r2SCAN+rVV10 run on half-Heusler ZrPdPb finished: net moment = 0.00 μB per formula unit